Calculated properties

monoclinic silica (SiO2) (Cc, No. 9), under +4.5% shear between [010] and [001] / DFT (PBEsol) (remark: doubtful) / orientationally averaged effective hole mass (harmonic average): 2.236 m_0
Cu2SiCl6 (R3) / DFT-LDA (remark: doubtful) / orientationally averaged effective hole mass (harmonic average): 2.776 m_0
rhombohedral LiBiSSe (R3m, No. 160) / DFT (PBEsol) / orientationally averaged effective hole mass (harmonic average): 0.980 m_0 / Hill shear modulus: 25.61 GPa / Hill Young's modulus E_H: 64.32 GPa / C11: 89.73 GPa / C12: 29.71 GPa
trigonal HfPt3S6Se2 (P3m1, No. 156) / r²SCAN+D3(BJ) / orientationally averaged effective hole mass (harmonic average): 1.347 m_0
tetragonal SnBiO2I (I4mm, No. 107) / DFT-LDA (remark: doubtful) / orientationally averaged effective hole mass (harmonic average): 1.469 m_0
rhombohedral TiSi4C5 (R3m, No. 160), +2% uniaxial strain parallel to [1-100] / GFN1-xTB (tight binding) / orientationally averaged effective hole mass (harmonic average): 1.289 m_0 / E_strained − E_unstrained: 4.193 meV/atom / uniaxial stress (+ tensile, − compressive): 5.955 GPa
LuSbO3 (R3m) / optB88-vdW (remark: doubtful) / orientationally averaged effective hole mass (harmonic average): 1.924 m_0
CuFeBr2I2 (P1), +2% biaxial strain in the (010) plane, other dimensions held / DFT (PBEsol) / orientationally averaged effective hole mass (harmonic average): 1.220 m_0 / largest single-site spin moment (m_max): 3.477 Bohr magnetons / E_strained − E_unstrained: 1.733 meV/atom / average in-plane normal stress (+ tensile, − compressive): 0.413 GPa
monoclinic Zn2CdMg4STe6 (Cm, No. 8) / DFT (PBEsol) / orientationally averaged effective hole mass (harmonic average): 0.329 m_0
tetragonal SrCaSF2 (P4/mmm, No. 123), SL with (m, n) = (2, 2) / r²SCAN+D4 / orientationally averaged effective hole mass (harmonic average): 0.951 m_0
cubic ordered Mg0.75Zn0.25Se (P-43m, No. 215) / DFT (r2SCAN) / orientationally averaged effective hole mass (harmonic average): 0.488 m_0
hexagonal SrPdO3 (P6322, No. 182) / r²SCAN+D3(BJ) / orientationally averaged effective hole mass (harmonic average): 2.576 m_0